crystal & space group & method & remark & result \\
\hline
Ni2IrB & Cmcm & DFT (r2SCAN) & - & elastic constant (C44) 71.6 GPa; elastic constant (C55) 133 GPa; elastic constant (C66) 134 GPa \\
C13H21NaO4 & P1 & r2SCAN+rVV10 & - & elastic constant (C45) 0.0 GPa; elastic constant (C46) 0.0 GPa; elastic constant (C56) -0.6 GPa \\
Co5Ir & C2/m & DFT (r2SCAN) & - & elastic constant (C46) -3.5 GPa \\
WRh5Ga4 & P4/mmm & DFT (r2SCAN) & - & elastic constant (C11) 394 GPa; elastic constant (C12) 121 GPa; elastic constant (C13) 196 GPa; elastic constant (C33) 276 GPa; elastic constant (C44) 113 GPa; elastic constant (C66) 86.7 GPa \\
InLa2Si & Amm2 & DFT (r2SCAN) & - & elastic constant (C11) 110 GPa; elastic constant (C12) 38.4 GPa; elastic constant (C13) 30.3 GPa; elastic constant (C22) 95.0 GPa; elastic constant (C23) 39.4 GPa; elastic constant (C33) 112 GPa \\
ZnSrPF & P4/nmm & DFT (r2SCAN) & - & elastic constant (C11) 144 GPa; elastic constant (C12) 26.1 GPa; elastic constant (C13) 40.0 GPa; elastic constant (C33) 95.1 GPa; elastic constant (C44) 38.1 GPa; elastic constant (C66) 28.4 GPa \\
K2Mn(SO4)2·2H2O & P-1 & r2SCAN+U & - & elastic constant (C24) -0.3 GPa; elastic constant (C25) -3.3 GPa; elastic constant (C26) -2.3 GPa; elastic constant (C34) 5.3 GPa; elastic constant (C35) -3.5 GPa; elastic constant (C36) -7.1 GPa \\
GaRhRuSc & Pmmm & DFT (r2SCAN) & - & elastic constant (C44) 100 GPa; elastic constant (C55) 72.5 GPa; elastic constant (C66) 93.8 GPa \\
CdCuSm & P-62m & DFT (r2SCAN) & - & elastic constant (C11) 107 GPa; elastic constant (C12) 51.2 GPa; elastic constant (C13) 65.2 GPa; elastic constant (C33) 92.1 GPa; elastic constant (C44) 39.2 GPa \\
Sr3Au2Bi2 & C2/m & r2SCAN+rVV10 & - & elastic constant (C11) 77.3 GPa; elastic constant (C12) 26.9 GPa; elastic constant (C13) 29.9 GPa; elastic constant (C22) 73.1 GPa; elastic constant (C23) 26.7 GPa; elastic constant (C33) 67.6 GPa \\
Zr5N2 & C2/c & DFT (r2SCAN) & - & elastic constant (C46) 2.6 GPa \\
Ni2CuAsO6 & R3 & r2SCAN+U & - & elastic constant (C15) 0.5 GPa \\
GaRhTiMg & F-43m & DFT (r2SCAN) & - & elastic constant (C11) 170 GPa; elastic constant (C12) 129 GPa; elastic constant (C44) 101 GPa \\
Ba2Sr3Si4 & P21/c & DFT (r2SCAN) & - & elastic constant (C11) 60.2 GPa; elastic constant (C12) 26.7 GPa; elastic constant (C13) 24.5 GPa; elastic constant (C22) 59.1 GPa; elastic constant (C23) 23.4 GPa; elastic constant (C33) 44.8 GPa \\
Ga2NiHo & Cmcm & DFT (r2SCAN) & - & elastic constant (C44) 62.2 GPa; elastic constant (C55) 103 GPa; elastic constant (C66) 47.4 GPa \\
In3La2Ca & P-3m1 & DFT (r2SCAN) & - & elastic constant (C11) 90.5 GPa; elastic constant (C12) 30.4 GPa; elastic constant (C13) 20.2 GPa; elastic constant (C33) 99.0 GPa; elastic constant (C44) 20.3 GPa; elastic constant (C14) 14.3 GPa \\
Al2CuPtY & I4mm & DFT (r2SCAN) & - & elastic constant (C11) 135 GPa; elastic constant (C12) 107 GPa; elastic constant (C13) 104 GPa; elastic constant (C33) 158 GPa; elastic constant (C44) 52.3 GPa; elastic constant (C66) 45.9 GPa \\
C6H12CaO12S2 & P-1 & r2SCAN+rVV10 & - & elastic constant (C24) -0.4 GPa; elastic constant (C25) 3.6 GPa; elastic constant (C26) 2.7 GPa; elastic constant (C34) 1.9 GPa; elastic constant (C35) 6.9 GPa; elastic constant (C36) -2.8 GPa \\
SnLi & P2/m & DFT (r2SCAN) & - & elastic constant (C11) 60.8 GPa; elastic constant (C12) 20.4 GPa; elastic constant (C13) 22.3 GPa; elastic constant (C22) 88.5 GPa; elastic constant (C23) 25.3 GPa; elastic constant (C33) 62.2 GPa \\
Sn2PO4 & C2 & r2SCAN+rVV10 & elastically unstable & elastic constant (C44) -3.6 GPa; elastic constant (C55) 31.4 GPa; elastic constant (C66) 20.7 GPa; elastic constant (C15) 6.6 GPa; elastic constant (C25) -1.5 GPa; elastic constant (C35) -15.9 GPa \\
ZnAuCa2N & P2_1/m & DFT (r2SCAN) & - & elastic constant (C46) 5.7 GPa \\
MgAg2F8 & P2_1/c & DFT (r2SCAN) & - & elastic constant (C46) 1.5 GPa \\
NaSi2N3 & Cmc2_1 & DFT (r2SCAN) & - & elastic constant (C44) 142 GPa; elastic constant (C55) 96.5 GPa; elastic constant (C66) 98.5 GPa \\
Sn6Co6Ti & P6/mmm & DFT (r2SCAN) & - & elastic constant (C11) 207 GPa; elastic constant (C12) 96.9 GPa; elastic constant (C13) 71.0 GPa; elastic constant (C33) 289 GPa; elastic constant (C44) 66.3 GPa \\